InTaV (space group No. 74) by N12 => unit cell volume (12 atoms) 204.4 Å³
ordered Sn0.75Si0.25S2 (space group No. 5) by GGA-PBE => volume of the conventional unit cell 687.1 Å³, number of atoms in the cell 24, volume per atom 28.63 Å³
GaInPSb (space group No. 156) by PET-OMat-S (machine-learned potential) => unit cell volume (4 atoms) 113.7 Å³, volume per atom 28.42 Å³
Ag3Cu4 (space group R-3m) by EAM (force field) => unit cell volume (hexagonal axes, Z = 3) 299.3 Å³